Computed values

| crystal | symmetry | system | functional | result |
|---|---|---|---|---|
| Zn5Al18O32 | R3m | - | HSE | theoretical Eg 6.0 eV |
| tetragonal YLaO₂Te | I4mm, #107 | - | r²SCAN | C11 172 GPa; C12 41.7 GPa; C13 41.3 GPa; C33 120 GPa; C44 14.6 GPa; C66 57.0 GPa |
| orthorhombic Au₂Ag₃Sr₃ | Cmcm, #63 | - | r²SCAN | shear modulus 17.3 GPa; E 45.2 GPa; Poisson's ratio ν 0.30; crystal density 7.60 g cm⁻³; B 37.5 GPa; universal anisotropy 0.24 |
| tetragonal CuPdYSi₂ | I4̄m2, #119 | - | r²SCAN | interband imaginary permittivity ε″ at 3 eV 11; interband imaginary permittivity ε″ at 5 eV 7.7 |
| Mn5Ga6 | C2/m | - | r²SCAN | vibrational contribution to the free energy at 50 K 30 meV/atom; vibrational contribution to the free energy at 100 K 26 meV/atom; vibrational contribution to the free energy at 200 K 8 meV/atom; vibrational contribution to the free energy at 298 K -21 meV/atom; vibrational contribution to the free energy at 600 K -155 meV/atom; vibrational contribution to the free energy at 1000 K -391 meV/atom |
| C12H4CoS12 | P-1 | - | r2SCAN+rVV10 | band center ε_3p − EF of occupied S states -4.99 eV |
| tetragonal InAuTe₂ | I4̄2m, #121 | at 300 K | r2SCAN+rVV10 | ω at 50% κph accumulation (100 nm grains) 25 cm-1; ω at 90% κph accumulation (100 nm grains) 52 cm-1 |
| tetragonal IrCrAlO₆ | P4₂nm, #102 | - | r2SCAN+U | total magnetic moment per atom 0.0 μB/atom |
| tetragonal Al₄Th₈H₁₁ | P4̄2m, #111 | - | r²SCAN | bulk resistivity times mean free path along the axis where the product is largest 87.4 ×10⁻¹⁶ Ω m² |
| monoclinic Sn₂Rh₂Ba₂N | C2/m, #12 | - | r²SCAN | avg. Bader charge (Ba) 1.30 e; avg. Bader charge (Rh) -0.62 e; avg. Bader charge (Sn) -0.10 e; avg. Bader charge (N) -1.17 e |
| monoclinic Cu₂Pd₂Hf₃As₄ | Pm, #6 | - | r²SCAN | theoretical band gap with SOC 0.00 eV |
| orthorhombic CdPbO₃ | Pnma, #62 | - | r²SCAN | per-atom electron population of the occupied Pb(6s) states 0.9; band center ε_6s − E_VBM of occupied Pb states -6.69 eV; per-atom electron population of the occupied Pb(6p) states 0.9; band center ε_6p − E_VBM of occupied Pb states -3.10 eV; per-atom electron population of the occupied Cd(4d) states 9.9; band center ε_4d − E_VBM of occupied Cd states -6.11 eV |